Simulation summary

Within r2SCAN + spin-orbit coupling, negative charge carriers (e⁻) in TeS [P1, triclinic] (remark: The undoped crystal's own electrons and holes change the coefficient by 10 μV/K or more up to 10¹⁸ per cm³ at 900 K, and the second set's often at heavier doping and lower temperature too. Those values hang on the gap, and on giving electrons and holes the same relaxation time. r2SCAN usually makes a gap too narrow. HSE06 gives these bands a gap of 1.33 eV) is found to have a Seebeck coefficient at 300 K (doping 1e+18 per cm³) of -445 μV/K, a Seebeck coefficient at 300 K (doping 1e+19 per cm³) of -251 μV/K, a Seebeck coefficient at 300 K (doping 1e+20 per cm³) of -93 μV/K and a Seebeck coefficient at 300 K (doping 1e+21 per cm³) of -49 μV/K.
Within HSE06 + spin-orbit coupling, p-type conduction in InPt₂Zr₂Sb [I4̄2d, tetragonal] is found to have a Seebeck coefficient at 300 K (doping 1e+18 per cm³) of 548 μV/K, a Seebeck coefficient at 300 K (doping 1e+19 per cm³) of 351 μV/K, a Seebeck coefficient at 300 K (doping 1e+20 per cm³) of 166 μV/K and a Seebeck coefficient at 300 K (doping 1e+21 per cm³) of 45 μV/K.